DFT results

r²SCAN run on Sr9Te2Se (space group C2/m) finished: conventional cell volume = 1153 Å³, number of atoms in the cell = 24, volume per atom = 48.06 Å³
GGA-PBEsol run on Ta3Al3C5 (space group P63/mmc) finished: conventional cell volume (22 atoms) = 242.6 Å³
GGA-PBEsol run on HfMoN2 (space group P-6m2) finished: conventional cell volume = 42.28 Å³, number of formula units Z = 1, volume per atom = 10.57 Å³
PW91 run on InGaO3 (space group R-3) finished: conventional cell volume (hexagonal axes, Z = 6) = 348.3 Å³
HSE run on ordered Ba0.5Sr0.5Ag2 (space group Immm) finished: conventional cell volume (12 atoms) = 350.6 Å³, volume per atom = 29.21 Å³
r2SCAN+U run on K3CoO4 (space group Pnma) finished: conventional cell volume = 537.3 Å³, number of formula units Z = 4
r2SCAN+rVV10 run on vanadium dioxyfluoride (VO2F) (space group Cmcm) finished: conventional cell volume = 185.4 Å³, number of formula units Z = 4
r²SCAN run on KRuF6 (space group R-3) finished: conventional cell volume (hexagonal axes, 24 atoms) = 347.8 Å³, volume per atom = 14.49 Å³
GGA-PBEsol run on Cu7Al3 (space group C2/m) finished: conventional cell volume (20 atoms) = 243.1 Å³
MACE-MPA-0 (machine-learned potential) run on Co4MnW3P4 (space group Pm) finished: conventional cell volume = 141.1 Å³, number of atoms in the cell = 12
GGA-PBEsol run on ordered Ge0.25Si0.75 (space group P-6m2) finished: conventional cell volume = 164.9 Å³, number of atoms in the cell = 8
rVV10 run on ZrTaSTe3 (space group P3m1) finished: conventional cell volume (6 atoms) = 164.3 Å³